[derived from HSE06 and from an estimate of the branch point (r2SCAN)] chalcopyrite cadmium tin phosphide in I-42d: E_BP − E_VBM (shifted) = 0.489 eV